Simulation summary

CaMg2Au2Zn2 (space group R-3m) / DFT (r2SCAN) / shear modulus 26.3 GPa / Young's modulus 69.0 GPa / Poisson ratio 0.31 / density 7.16 g/cm³ / hydrostatic bulk modulus 55.7 GPa / universal anisotropy index 0.52
ordered AlSb0.125As0.875 (space group No. 216) / DFT (r2SCAN) / shear modulus 42.9 GPa / Young's modulus 107 GPa / Poisson ratio 0.25 / density 3.78 g/cm³ / hydrostatic bulk modulus 72.3 GPa / universal anisotropy index 0.49
ordered Sr0.25Ca0.75O (space group No. 221) / DFT (r2SCAN) / shear modulus 74.3 GPa / Young's modulus 182 GPa / Poisson ratio 0.22 / density 3.83 g/cm³ / hydrostatic bulk modulus 110 GPa / universal anisotropy index 0.02
CaFe2Sb2(PO4)6 (space group R-3) / r²SCAN+U / shear modulus 53.4 GPa / Young's modulus 129 GPa / Poisson ratio 0.21 / density 3.61 g/cm³ / hydrostatic bulk modulus 70.0 GPa / universal anisotropy index 0.48
Nb14S5 (space group No. 62) / r²SCAN+rVV10 / shear modulus 91 GPa / Young's modulus 237 GPa
Ta2Tc (space group I4/mmm) / DFT (r2SCAN) / shear modulus 126 GPa / Young's modulus 324 GPa
Mn4GeSe8 (space group No. 216) / DFT (r2SCAN) / shear modulus 19.1 GPa / Young's modulus 50.4 GPa / Poisson ratio 0.32 / density 5.26 g/cm³ / hydrostatic bulk modulus 46.3 GPa / universal anisotropy index 0.48
La6AsP2Te3 (space group C2/m) / r²SCAN+rVV10 / shear modulus 37.9 GPa / Young's modulus 95.8 GPa / Poisson ratio 0.26 / density 6.07 g/cm³ / hydrostatic bulk modulus 67.7 GPa / universal anisotropy index 1.6